* Ca3Ge2P4 in P21/c: HSE06+SOC Seebeck coefficient at zero doping and 900 K with 1/τ(E) ∝ DOS(E) 217 μV/K